Computed values

Compound & Symmetry & System & Theory & Result \\
\hline
HfIn2N2 & Pm & - & rVV10 & DOS near EF (about ±0.4 eV) 0.314 states/eV per atom; highest phonon frequency at q = 0 for the cell used in the calculation 621.3 cm⁻¹ \\
ordered Mo0.75W0.25SSe & Pm & - & r2SCAN+rVV10 & theoretical electronic band gap 1.05 eV \\
ZrTi6Sb6 & P6/mmm & - & r2SCAN meta-GGA & ε2^inter(3 eV) 15; ε2^inter(5 eV) 12 \\
MgCd5S2Te4 & P3m1 & at 1.5 GPa & r2SCAN meta-GGA & lowest Γ-point phonon frequency excluding acoustic modes (imaginary reported as negative) 18.23 cm⁻¹ \\